Calculated properties

At the HSE06 level, monoclinic HgAg2GeS2Te2 (space group No. 5) shows a calculated band-gap energy of 1.05 eV.
According to r2SCAN, tetragonal TaLi4O4 (space group No. 87) (remark: metallic, and in good metals electrons carry most of the heat) has a Pugh ratio (K/G) of 1.90, a P-wave velocity V_P of 5.43 km s⁻¹, a transverse elastic wave velocity v_t of 3.02 km s⁻¹, an average sound velocity of 3.36 km s⁻¹, a characteristic Debye temperature Θ of 456 K and a κ_L,min of 1.3 W/m-K.
According to r2SCAN+rVV10 with HSE06 band edges, interstitial Mo (Mo_i) in trigonal Mo2HfO8 (space group No. 163) has a number of unpaired spins in charge state +6 of 0.00, a number of unpaired spins in charge state +5 of 1, a number of unpaired spins in charge state +4 of 2, a number of unpaired spins in charge state +3 of 3, a number of unpaired spins in charge state +2 of 2 and a number of unpaired spins in charge state +1 of 1.
According to PBEsol + spin-orbit coupling, hexagonal IrRuMg4Ge2 (space group No. 187) has a plasma frequency of 4.7 eV, a root-mean-square Fermi velocity of 0.50 ×10⁶ m/s, a logarithmic average phonon frequency ω_log of 13 meV, a root-mean-square phonon energy ħω_2 weighted by electron–phonon coupling of 18 meV, an electron-phonon coupling constant λ times mean square phonon energy of 180 meV² and an energy below which phonons contribute 50% of the EPC constant λ of 11 meV.
At the r2SCAN shifted to the HSE06 gap + spin-orbit coupling level, CaBiO2At (space group I4mm) shows a refractive index extrapolated to infinite wavelength of 2.54, an ε_inf of 6.46, a refractive index at a wavelength of 589 nm of 2.62, a zero-frequency electronic birefringence Δn(0) of 0.275, a birefringence Δn at 589 nm of 0.114 and a direct absorption edge (α = 1 μm⁻¹) of 1.22 eV.
According to r2SCAN, a neutral Si vacancy (V_Si) in N-melilite (Y2Si3O3N4) (Wyckoff 4e, x = 0.36, y = 0.86, z = 0.05, silicon-rich growth conditions) has a change in net magnetisation of 0.0 μ_B.
According to r2SCAN, MgFe3Rh4 (space group R-3m) has a N(E_F) of 0.30 per eV per atom.
At the r2SCAN level, tetragonal ZnBeGe2As4 (space group No. 82) shows a largest phonon frequency in the Brillouin zone of 512 cm⁻¹, a highest zone-centre LO frequency of 512 cm⁻¹, an average phonon frequency of 218 cm⁻¹, a Debye temperature Θ_D based on the mean phonon frequency ⟨ω⟩ of 418 K, a maximum phonon gap width Δω_max of 190 cm⁻¹ and a zero-point energy of 40.5 meV atom⁻¹.